[DFT (r2SCAN)] K₃SbTe₄ (space group I-43m, #217): lowest optical phonon at the zone centre (negative if imaginary) = 37.79 cm⁻¹